Simulation summary

## Pt3Au2(10-11) surface (R-3m), slab thickness = 9.7 Å
TASK results
WF: 5.2 eV

## Co (Fm-3m), (110) surface, ending in Co over Co
DFT (r2SCAN) results
WF: 4.5 eV
experimental value: Co (fcc, Fm-3m): work function 5 eV

## RuPt (P4/nmm), (102) surface
DFT (r2SCAN) results
WF: 5.3 eV

## LiSn2Te3(01-13) surface (P-3m1)
r2SCAN+rVV10 results
WF: 4.6 eV

## Y4RhAl (F-43m), (111) surface, ending in 4 Y over 3 Rh
DFT (r2SCAN) results
WF: 3.1 eV

## TaNb11(001) surface (Immm), terminated by 4 Nb, with TaNb3 beneath
DFT (r2SCAN) results
WF: 3.5 eV

## Fe3Rh4Zn(11-20) surface (R-3m), Fe3Rh4Zn-terminated, with Fe3Rh4Zn beneath
DFT (r2SCAN) results
WF: 4.7 eV

## Sc5ZrC4(100) surface (C2/m)
DFT (r2SCAN) results
WF: 3.5 eV

## YPd5P(111) surface (P4/mmm)
DFT (r2SCAN) results
WF: 4.3 eV

## MgO(100) surface (Pm-3m)
DFT (r2SCAN) results
WF: 1.9 eV
experimental value: MgO (Fm-3m): work function 3.5 eV (catalyst support, listed as n-type)

## HfTaSi, thin (001)-oriented layer, ~7 Å thick, indexed on the ordered crystal's axes, outermost Hf replaced by Nb
DFT (r2SCAN) results
WF: 3.8 eV

## Ti3Ni4Al2(0001) surface (P-3m1), non-spin-polarized
DFT (r2SCAN) results
WF: 2.8 eV

## RuZn2Si (P63/mmc), (10-10) surface, 10.3 Å film
DFT (r2SCAN) results
WF: 4.3 eV

## NiMn2O6(0001) surface (P-31m), Ni-terminated, with 3 O beneath
DFT (r2SCAN) results
WF: 5.3 eV

## Mn4Pd3Zn(112) surface (Pmmm)
DFT (r2SCAN) results
WF: 4.5 eV

## ErCu2Ge2 (I4/mmm), (112) surface
DFT (r2SCAN) results
WF: 4.4 eV

## Ca4In2N(001) surface (I41/amd), In-terminated, with Ca beneath
DFT (r2SCAN) results
WF: 3.5 eV

## MnNiAs(11-21) surface (P-62m), terminated by 2 As, with 2 Mn beneath
DFT (r2SCAN) results
WF: 4.5 eV

## Sc4ZrNi5(110) surface (P4/mmm), slab thickness = 4.4 Å
hybrid DFT (HSE06) results
WF: 3.2 eV

## Mg5TiZn6(001) surface (Cmmm), terminated by a half layer of Mg, with 3 Zn beneath
DFT (r2SCAN) results
WF: 3.6 eV

## Hf3Ru2Pd, (101) film, about 12 Å thick ({310} on the underlying cubic axes)
HSE12s results
WF: 3.6 eV

## SrRuO3(10-11) surface (R-3c), terminated by a half layer of Ru, with O beneath
DFT (r2SCAN) results
WF: 3.9 eV
experimental value: SrRuO3 (Pnma): work function 5.3 eV (approximate value)

## HfTaNb2S8, N_S (next to 2 Nb and 1 Ta) in a sheet, substituted fraction x = 1/24
hybrid DFT (HSE06) results
remark: doubtful
WF: 5.5 eV

## Ca3Zn8(001) surface (Immm), Zn-terminated, with Zn and Ca beneath
DFT (r2SCAN) results
WF: 3.9 eV

## A15 Nb3Al (Pm-3n), (110) surface
DFT (r2SCAN) results
WF: 4.0 eV

## NaLiGaGe(0001) surface (P-3m1)
DFT (r2SCAN) results
WF: 2.4 eV

## Cr4Pd (I4/m), (310) surface
r2SCAN+rVV10 results
WF: 4.0 eV

## Ti6In2N(111) surface (Fm-3m), slab thickness = 19.1 Å
vdW-DF2 results
WF: 4.7 eV

## CuAl2-type FeSn2(101) surface, Sn-terminated, with Fe beneath
DFT (r2SCAN) results
WF: 4.3 eV

## CaEuAgSi3 (Fmmm), (012) surface
DFT (r2SCAN) results
WF: 3.6 eV

## CoNiSi4(110) surface (I41/amd), non-spin-polarized
DFT (r2SCAN) results
WF: 5.0 eV

## ThCo2Ni3(041) surface (Cmmm)
DFT (r2SCAN) results
WF: 4.0 eV